First-principles data

crystal, theory, remark, result
Pnma yttrium scandate (110)/R3m Sb2TeSe2(0001) stack, r2SCAN+rVV10 with HSE06 band edges, -, valence offset (film less substrate) -1.22 eV; conduction offset (film less substrate) 4.58 eV
Pm-3m cesium lead fluoride (100)/I-42d cadmium silicon arsenide (110) stack, r2SCAN+rVV10 with HSE06 band edges, -, valence offset (film less substrate) -1.09 eV
Ibam SiS2(100) on P42/mnm MgF2(101), r2SCAN+rVV10 with HSE06 band edges, -, valence offset (film less substrate) 3.31 eV; conduction offset (film less substrate) -2.44 eV
Fm-3m magnesium sulfide (100)/P-6m2 indium monoselenide (0001) stack, r2SCAN+rVV10 with HSE06 band edges, -, valence offset (film less substrate) -0.35 eV; conduction offset (film less substrate) 2.38 eV
I-42d CuBS2(110) on P63/mmc MoS2(0001), r2SCAN+rVV10 with HSE06 band edges, -, valence offset (film less substrate) -0.367 eV; conduction offset (film less substrate) 0.923 eV
Fm-3m strontium oxide (100)/R-3 zinc metatitanate (0001) stack, r2SCAN+rVV10 with HSE06 band edges, -, valence offset (film less substrate) 1.78 eV; conduction offset (film less substrate) 1.79 eV
"P42/mnm MgH2(100) on Fd-3m Si(100), fit 3", r2SCAN+rVV10 with HSE06 band edges, -, valence offset (film less substrate) -2.57 eV; conduction offset (film less substrate) 1.20 eV
F-43m zinc telluride (111)B/P3_121 selenium(10-10) stack, r2SCAN+rVV10 with HSE06 band edges, -, valence offset (film less substrate) 0.862 eV; conduction offset (film less substrate) 1.32 eV
I-42d CuAlS2(110) on F-43m GaP(110), r2SCAN+rVV10 with dielectric-dependent hybrid r2SCAN band edges, not checked against measurements, valence offset (film less substrate) -0.61 eV; conduction offset (film less substrate) 0.52 eV
P63/mmc CuAlO2(10-10) on Pnma GeS(100), r2SCAN+rVV10 with HSE06 band edges, -, valence offset (film less substrate) -1.13 eV; conduction offset (film less substrate) 0.68 eV
F-43m TiPtSn(110)/R-3m RbHoSe2(10-14) stack, r2SCAN+rVV10 with HSE06 band edges, 4f levels left out, valence offset (film less substrate) 1.34 eV; conduction offset (film less substrate) -0.02 eV
"Pnma SrCaSi(001)/R-3m KNdS2(10-11) stack, coincidence cell 2", r2SCAN+rVV10 with HSE06 band edges, 4f levels left out, valence offset (film less substrate) 2.44 eV; conduction offset (film less substrate) 0.213 eV
"F-43m copper(I) iodide (110)/P-4m2 AlInAs2(100) [zincblende (110)] stack, coincidence cell 3", r2SCAN+rVV10, this method missed its lab check, valence offset (film less substrate) 0.89 eV; conduction offset (film less substrate) 1.30 eV
R3c bismuth ferrite (11-20)/Pnma strontium stannate (001) stack, r2SCAN+rVV10 with HSE06 band edges, -, valence offset (film less substrate) 0.93 eV; conduction offset (film less substrate) 0.74 eV
Fm-3m rubidium hexachlorotellurate (110)/P2/c zinc tungstate (110) stack, r2SCAN+rVV10 with HSE06 band edges, -, valence offset (film less substrate) 1.24 eV; conduction offset (film less substrate) -0.0308 eV
Pnma sodium pentasulfide (011)/I4/mmm Na2HgO2(001) stack, r2SCAN+rVV10 with HSE06 band edges, -, valence offset (film less substrate) -0.102 eV; conduction offset (film less substrate) -0.112 eV
P6_3mc aluminum nitride (11-20)/Pnnm ruthenium diarsenide (010) stack, r2SCAN+rVV10 with HSE06 band edges, -, valence offset (film less substrate) -1.85 eV; conduction offset (film less substrate) 2.79 eV
I4/mmm Ba3In2O6(001) on Fddd SrN6(001), r2SCAN+rVV10 with HSE06 band edges, -, valence offset (film less substrate) 1.24 eV; conduction offset (film less substrate) -1.56 eV
"P-4m2 InGaP2(112) [zincblende (110)] on Pm-3m BaSnO3(110), fit 3", r2SCAN+rVV10 with HSE06 band edges, -, valence offset (film less substrate) 2.93 eV; conduction offset (film less substrate) 2.12 eV
"Immm Rb2PtS2(011)/Fm-3m sodium chloride (100) stack, coincidence cell 3", r2SCAN+rVV10 with HSE06 band edges, -, valence offset (film less substrate) 3.40 eV; conduction offset (film less substrate) -0.871 eV
Fm-3m germanium telluride (100)/F-43m indium antimonide (100) stack, r2SCAN+rVV10 with HSE06 band edges, -, valence offset (film less substrate) 0.17 eV; conduction offset (film less substrate) 0.36 eV
F-43m InAs(110) on P21/m PbTi3O7(100), r2SCAN+rVV10 with HSE06 band edges, -, valence offset (film less substrate) 1.58 eV; conduction offset (film less substrate) -1.41 eV
Pnma magnesium orthosilicate (100)/C2/c SrGa4O7(100) stack, r2SCAN+rVV10 with HSE06 band edges, -, valence offset (film less substrate) 0.62 eV; conduction offset (film less substrate) 3.03 eV
I-42m copper zinc germanium sulfide (001)/Pnma strontium hydride (100) stack, r2SCAN+rVV10 with HSE06 band edges, -, valence offset (film less substrate) 1.09 eV; conduction offset (film less substrate) -1.45 eV